Simulation summary

When Fe_Zn in tetragonal ordered Cd0.5Zn0.5SiP2 (I-4) is calculated with r²SCAN with HSE06 band edges, the no. of unpaired e⁻ (charge +1) is 5, the no. of unpaired e⁻ (charge 0) is 4 and the no. of unpaired e⁻ (charge -1) is 3.